Q: What does PBEsol+DMFT give for Co4MnTi (F-43m, no. 216) (biaxial ε∥ = -1.5%, (001) plane)?
A: The largest lasting magnetic moment of any d shell in the paramagnetic regime is 3.509 μB and the highest instantaneous on-site magnetic moment of the d electrons is 3.673 μB.